First-principles data

crystal; symmetry; functional; result
rhombohedral O6Pb2ScTa; -; HSE06 hybrid DFT; volume of the conventional unit cell (hexagonal axes, 30 atoms) 409.8 Å³
Co2Pt2Ni3; R3m; DFT (PBEsol); "volume of the conventional unit cell (hexagonal axes) 253.5 Å³; number of formula units Z 3"
fluorite-type NbH2; Fm-3m; PET-OMat-S (machine-learned potential); "volume of the conventional unit cell 96.00 Å³; number of atoms in the cell 12"
monoclinic Ca2O7V2; C2/m; r2SCAN meta-GGA; "volume of the conventional unit cell 323.4 Å³; number of atoms in the cell 22"